DFT results

According to DFT-r2SCAN, GaInPd2 in P2_1, No. 4 has an interband imaginary permittivity ε″ at 3 eV of 13 and an interband imaginary permittivity ε″ at 5 eV of 6.4. According to DFT-r2SCAN, ZnY5Se4 in I4/m, No. 87 has an interband imaginary permittivity ε″ at 3 eV of 5.5 and an interband imaginary permittivity ε″ at 5 eV of 5.1. At the DFT-r2SCAN level, AlLaCa2O in P4/mmm, No. 123 shows an interband imaginary permittivity ε″ at 0.5 eV of 25, an interband imaginary permittivity ε″ at 0.75 eV of 21, an interband imaginary permittivity ε″ at 1 eV of 17, an interband imaginary permittivity ε″ at 1.25 eV of 17, an interband imaginary permittivity ε″ at 1.5 eV of 19 and an interband imaginary permittivity ε″ at 2 eV of 16. At the DFT-r2SCAN level, LaYCu2GeSi in P3m1 shows an interband imaginary permittivity ε″ at 3 eV of 11 and an interband imaginary permittivity ε″ at 5 eV of 9.2. According to DFT-r2SCAN, Pt2BaGe2 in C2/m, No. 12 has an interband imaginary permittivity ε″ at 0.5 eV of 12, an interband imaginary permittivity ε″ at 0.75 eV of 12, an interband imaginary permittivity ε″ at 1 eV of 14, an interband imaginary permittivity ε″ at 1.25 eV of 15, an interband imaginary permittivity ε″ at 1.5 eV of 17 and an interband imaginary permittivity ε″ at 2 eV of 18. At the DFT-r2SCAN level, Zn3RhMg2 in R-3m, No. 166 shows an interband imaginary permittivity ε″ at 3 eV of 17 and an interband imaginary permittivity ε″ at 5 eV of 6.2. According to DFT-r2SCAN, AlPt12Mg3 in P4/mmm, No. 123 has an interband imaginary permittivity ε″ at 0.5 eV of 58, an interband imaginary permittivity ε″ at 0.75 eV of 38, an interband imaginary permittivity ε″ at 1 eV of 32, an interband imaginary permittivity ε″ at 1.25 eV of 33, an interband imaginary permittivity ε″ at 1.5 eV of 31 and an interband imaginary permittivity ε″ at 2 eV of 29. According to DFT-r2SCAN, Ag4Al7 in Cm has an interband imaginary permittivity ε″ at 3 eV of 11 and an interband imaginary permittivity ε″ at 5 eV of 2.4. At the DFT-r2SCAN level, Pt3Zn4 in R-3m shows an interband imaginary permittivity ε″ at 3 eV of 8.6 and an interband imaginary permittivity ε″ at 5 eV of 5.7. According to r2SCAN+rVV10, Ti2Se2S in R-3m, No. 166 has an interband imaginary permittivity ε″ at 3 eV of 15 and an interband imaginary permittivity ε″ at 5 eV of 6.1. According to DFT-r2SCAN, In4Mg4Ca3 in Immm, No. 71 has an interband imaginary permittivity ε″ at 3 eV of 8.8 and an interband imaginary permittivity ε″ at 5 eV of 4.2. At the DFT-r2SCAN level, W3B in Cmcm shows an interband imaginary permittivity ε″ at 3 eV of 21 and an interband imaginary permittivity ε″ at 5 eV of 16.